{"compound": "Pb3SSeTe", "space_group": "C2/m", "method": "SevenNet-0 (machine-learned potential)", "volume of the unit cell [Å³]": 739.2, "number of formula units Z": 4}
{"compound": "MgCdTe2", "space_group": "Cm, #8", "method": "DFT (PBEsol)", "unit cell volume [Å³]": 540.0, "number of formula units Z": 4}
{"compound": "Ru3PtNi2", "space_group": "P3m1, #156", "method": "BEEF-vdW", "cell volume V [Å³]": 81.12, "number of atoms in the cell": 6}
{"compound": "CuIn4AlTe8", "space_group": "P-42m", "method": "PET-OMat-S (machine-learned potential)", "unit cell volume [Å³]": 494.3, "number of formula units Z": 1}
{"compound": "C2H14F4O5SeZr", "space_group": "P-1", "method": "SevenNet-0+D3(BJ) (machine-learned potential)", "cell volume V (54 atoms) [Å³]": 527.2}
{"compound": "BaSrAgZn", "space_group": "R3m, #160", "method": "r2SCAN+D3(BJ)-ATM", "unit cell volume (hexagonal axes) [Å³]": 445.4, "number of formula units Z": 3}
{"compound": "GeBi2Sb2Te7", "space_group": "P3m1, #156", "method": "rev-vdW-DF2", "unit cell volume [Å³]": 389.6, "number of atoms in the cell": 12, "volume per atom [Å³]": 32.47}
{"compound": "Zr2Ni3", "space_group": "Cmcm, #63", "method": "r2SCAN meta-GGA", "unit cell volume (20 atoms) [Å³]": 300.0}
{"compound": "Tl2Pb3ThTe6", "space_group": "C2/m, #12", "method": "r2SCAN+rVV10", "unit-cell volume (Z = 2) [Å³]": 848.6}
{"compound": "ScAl3N4", "space_group": "P3m1, #156", "method": "r2SCAN meta-GGA", "unit cell volume [Å³]": 90.85, "number of formula units Z": 1, "volume per atom [Å³]": 11.36}
{"compound": "SnPtS3Te", "space_group": "Pm, #6", "method": "PET-OMat-S+D3(BJ) (machine-learned potential)", "remark": "doubtful: it relaxed to a cell whose proportions differ from the given one's by over 8%", "conventional cell volume (Z = 1) [Å³]": 131.3}
{"compound": "YRuH5", "space_group": "Immm, #71", "method": "r2SCAN meta-GGA", "conventional cell volume [Å³]": 120.7, "number of atoms in the cell": 14}
{"compound": "VNbO4", "space_group": "Cmmm, #65", "method": "DFT (PBEsol)", "cell volume [Å³]": 129.7, "number of formula units Z": 2}
{"compound": "C3Si7", "space_group": "Cm, #8", "method": "DFT (PBEsol)", "cell volume (20 atoms) [Å³]": 268.9, "volume per atom [Å³]": 13.45}
{"compound": "Sr2PbF6", "space_group": "Immm", "method": "PET-MAD-S 1.6 (machine-learned potential)", "unit cell volume (Z = 2) [Å³]": 298.5}
{"compound": "Na2Sc2Bi2O", "space_group": "I4/mmm, #139", "method": "r2SCAN meta-GGA", "unit cell volume [Å³]": 327.2, "number of formula units Z": 2, "volume per atom [Å³]": 23.37}